Simulation summary

We ran r2SCAN+rVV10 on BaAg2GeSi (space group Fmm2) and found that its atomic volume is 22 Å3/atom. We ran DFT-LDA on TiZrHf4N2 (space group Cmmm, #65) (superlattice period 1 + 1) and found that its atomic volume is 16 Å3/atom. When C13H14N2O2 (space group P-1) is calculated with r2SCAN+rVV10, the atomic volume is 9 Å3/atom. When Sc2AsS (space group P63/mmc, #194) is calculated with r2SCAN meta-GGA, the atomic volume is 19 Å3/atom.